- SmPtGa in Pnma: r2SCAN main component V_zz of the EFG tensor at Ga 6.64 ×10²¹ V/m², electric field gradient asymmetry η at the gallium nucleus 0.22, unsigned quadrupole coupling constant (QCC) of Ga 27.5 MHz, highest nuclear quadrupole resonance frequency of gallium 13.8 MHz